We ran r2SCAN+rVV10 on orthorhombic UP2S7 (space group Fddd) and found that its magnitude of the U spin magnetic moment with spin-orbit coupling is 1.79 Bohr magnetons and its net spin moment with SOC is 1.90 μB per formula unit.